crystal  symmetry  functional  result
trigonal RaRu2O6  P-31m, No. 162  DFT (r2SCAN)  electron DOS mass mde 7.5 m_e; CB effective density of states at room temperature 5.1e+20 cm⁻³; splitting between the lowest CB and the next like-spin CB 0.21 eV; hole effective mass 1.2 m_e; mdh* 2.1 m_e; effective density of states in the valence band at room temperature 7.4e+19 cm⁻³
monoclinic Cs6Au2I2Br  C2/m, No. 12  hybrid DFT (HSE06)  theoretical E_gap 0.0 eV